At the r2SCAN meta-GGA level, Sc<sub>2</sub>ZrPd<sub>3</sub> [P4/mmm, tetragonal] shows a ΔE<sub>hull</sub> of 36 meV per atom, an E<sub>coh</sub> per atom of 5.14 eV per atom, a DOS at E<sub>F</sub> of 0.68 per eV per atom, a Sommerfeld parameter γ from the bare DOS at E<sub>F</sub> of 9.66 mJ/(mol K²) and a crystallographic density D<sub>x</sub> of 7.67 g/cm3.

According to r2SCAN meta-GGA, Sc<sub>2</sub>Rh [Fd-3m, cubic] has a ΔE<sub>hull</sub> of 28 meV per atom, an E<sub>coh</sub> per atom of 5.21 eV per atom, a DOS at E<sub>F</sub> of 1.02 per eV per atom, a Sommerfeld parameter γ from the bare DOS at E<sub>F</sub> of 7.17 mJ/(mol K²) and a crystallographic density D<sub>x</sub> of 5.54 g/cm3.

At the r2SCAN meta-GGA level, Ce<sub>5</sub>NiPb<sub>3</sub> [P6<sub>3</sub>/mcm, hexagonal] shows a ΔE<sub>hull</sub> of 72 meV per atom, an E<sub>coh</sub> per atom of 4.24 eV per atom, a DOS at E<sub>F</sub> of 0.74 per eV per atom, a Sommerfeld parameter γ from the bare DOS at E<sub>F</sub> of 15.75 mJ/(mol K²), a crystallographic density D<sub>x</sub> of 8.38 g/cm3 and a formation energy per atom including spin-orbit coupling of -0.603 eV per atom.

According to r2SCAN meta-GGA, YV<sub>2</sub>Fe<sub>10</sub> [Immm, orthorhombic] has a ΔE<sub>hull</sub> of 63 meV per atom, an E<sub>coh</sub> per atom of 4.65 eV per atom, a DOS at E<sub>F</sub> of 0.53 per eV per atom, a Sommerfeld parameter γ from the bare DOS at E<sub>F</sub> of 16.1 mJ/(mol K²) and a crystallographic density D<sub>x</sub> of 7.12 g/cm3.